{"compound": "TaNiGa", "space_group": "I4mm", "method": "MACE-MPA-0 (machine-learned potential)", "unit cell volume (Z = 2) [Å³]": 85.35, "volume per atom [Å³]": 14.22}
{"compound": "Cu4In intermetallic", "space_group": "I4/m", "method": "SG4", "unit cell volume [Å³]": 132.2, "number of formula units Z": 2, "volume per atom [Å³]": 13.22}
{"compound": "Mg2GaVP4", "space_group": "I-4", "method": "r2SCAN+D3(BJ)-ATM", "unit-cell volume (Z = 2) [Å³]": 348.5}
{"compound": "copper mercury cobalt fluoride CuHgCoF6", "space_group": "C2/c", "method": "r2SCAN+U", "unit cell volume (36 atoms) [Å³]": 484.2}
{"compound": "Al2Te2ClI", "space_group": "P1", "method": "HSE06+D3(BJ)", "cell volume [Å³]": 193.9, "number of formula units Z": 1}
{"compound": "MnFeAl2 intermetallic", "space_group": "P4/mmm", "method": "GGA-PBE", "unit cell volume (Z = 1) [Å³]": 49.83, "volume per atom [Å³]": 12.46}
{"compound": "quaternary Heusler MnFeCoGa", "method": "GGA-PBEsol", "cell volume V [Å³]": 177.7, "number of formula units Z": 4}
{"compound": "cesium sodium lithium fluoride CsNaLiF3", "space_group": "I4mm", "method": "r²SCAN", "conventional cell volume [Å³]": 183.8, "number of formula units Z": 2, "volume per atom [Å³]": 15.32}
{"compound": "hafnium palladium antimonide Hf3PdSb7", "space_group": "P2_1/m", "method": "r²SCAN", "unit cell volume [Å³]": 510.6, "number of formula units Z": 2, "volume per atom [Å³]": 23.21}
{"compound": "Cr5As", "space_group": "C2/m", "method": "r²SCAN", "unit cell volume (Z = 2) [Å³]": 169.3}
{"compound": "L12 Ni3Sn", "space_group": "Pm-3m", "method": "OFR2", "unit cell volume (4 atoms) [Å³]": 49.75}
{"compound": "ordered MnS0.5Te0.5", "space_group": "Pm", "method": "GGA-PBE", "unit cell volume [Å³]": 101.3, "number of atoms in the cell": 4, "volume per atom [Å³]": 25.34}
{"compound": "lanthanum iron oxide La2FeO4", "space_group": "I4/mmm", "method": "rMS-RPBEl", "volume of the conventional unit cell [Å³]": 193.0, "number of formula units Z": 2, "volume per atom [Å³]": 13.78}
{"compound": "beta-InSe", "method": "PBEsol+D3(BJ)", "volume of the unit cell (8 atoms) [Å³]": 221.0}
{"compound": "ordered ZrAuAl0.25Ga0.75", "space_group": "P-43m", "method": "r²SCAN", "volume of the unit cell [Å³]": 246.7, "number of atoms in the cell": 12, "volume per atom [Å³]": 20.56}
{"compound": "BaMgOS", "space_group": "R3m", "method": "GGA-PBEsol", "cell volume V (hexagonal axes, 12 atoms) [Å³]": 235.4}